First-principles data

Task: estimate the PET-MAD-S 1.6+D3(BJ) (machine-learned potential) result for SbGaF6 (R-3).
Answer: wavenumber of the lowest-lying optical phonon at the Brillouin zone centre (negative if imaginary) 117.5 cm-1

Q: What does HSE give for SrMg2Bi2 (P-3m1)?
A: The wavenumber of the lowest-lying optical phonon at the Brillouin zone centre (negative if imaginary) is 55.49 cm-1.

Q: What does PBEsol+SOC give for CaCuTeF (P4/nmm) (-0.75% (001) biaxial strain)?
A: The wavenumber of the lowest-lying optical phonon at the Brillouin zone centre (negative if imaginary) is 46.39 cm-1.

Q: What does GGA-PBEsol give for ordered Fe3Al0.5Ga0.5Si2 (I4/mmm) (under uniaxial strain of +3% in the [001] direction, other dimensions fixed)?
A: The wavenumber of the lowest-lying optical phonon at the Brillouin zone centre (negative if imaginary) is 128.6 cm-1.

Q: What does PET-OMat-S (machine-learned potential) give for tetragonal yttrium disilicide?
A: The wavenumber of the lowest-lying optical phonon at the Brillouin zone centre (negative if imaginary) is 96.07 cm-1.

Q: What does GGA-PBEsol give for LaNi3Cu2 (P6/mmm) (-2.4% (0001) biaxial strain)?
A: The wavenumber of the lowest-lying optical phonon at the Brillouin zone centre (negative if imaginary) is 49.57 cm-1.

Task: estimate the GGA-PBEsol result for PbGeSi6 (Amm2).
Answer: wavenumber of the lowest-lying optical phonon at the Brillouin zone centre (negative if imaginary) 36.12 cm-1

Q: What does GGA-PBEsol give for WNbSi4 (P4/nmm)?
A: The wavenumber of the lowest-lying optical phonon at the Brillouin zone centre (negative if imaginary) is 100.3 cm-1, the phonon contribution to the basal-plane electrical resistivity at room temperature is 12.28 μΩ cm, the phonon-limited resistivity along the c axis at room temperature is 63.13 μΩ cm, the EPC constant λ is 0.192 and the mean free path le of conduction electrons at room temperature is 14.35 nm.

Q: What does rVV10 give for HfSn4S6Se4 (P3m1) (+0.75% (0001) biaxial strain)?
A: The wavenumber of the lowest-lying optical phonon at the Brillouin zone centre (negative if imaginary) is 13.62 cm-1.

Q: What does GGA-PBEsol give for In2Ga5P7 (I-4m2)?
A: The wavenumber of the lowest-lying optical phonon at the Brillouin zone centre (negative if imaginary) is 50.72 cm-1.

Q: What does GGA-PBEsol give for W2RhCu (I4/mmm)?
A: The wavenumber of the lowest-lying optical phonon at the Brillouin zone centre (negative if imaginary) is 122.0 cm-1, the phonon contribution to the basal-plane electrical resistivity at room temperature is 41.21 μΩ cm, the phonon-limited resistivity along the c axis at room temperature is 99.85 μΩ cm, the EPC constant λ is 1.609 and the mean free path le of conduction electrons at room temperature is 2.040 nm.

Q: What does PET-OMAD-S (machine-learned potential) give for GaPTe2Se2 (P1) (remark: doubtful: it relaxed to a cell whose proportions differ from the given one's by over 8%)?
A: The wavenumber of the lowest-lying optical phonon at the Brillouin zone centre (negative if imaginary) is 51.47 cm-1.

Q: What does r²SCAN give for KIn2Cu3P2 (R-3m)?
A: The wavenumber of the lowest-lying optical phonon at the Brillouin zone centre (negative if imaginary) is 37.66 cm-1.

Q: What does r²SCAN give for Rb2N3I (P4/mbm)?
A: The wavenumber of the lowest-lying optical phonon at the Brillouin zone centre (negative if imaginary) is 48.65 cm-1.

Q: What does GGA-PBEsol give for Lu3O (P63/mcm)?
A: The wavenumber of the lowest-lying optical phonon at the Brillouin zone centre (negative if imaginary) is 84.43 cm-1.

Task: estimate the MACE-MPA-0 (machine-learned potential) result for TiTe2 (titanium ditelluride) (Fd-3m).
Answer: wavenumber of the lowest-lying optical phonon at the Brillouin zone centre (negative if imaginary) 63.84 cm-1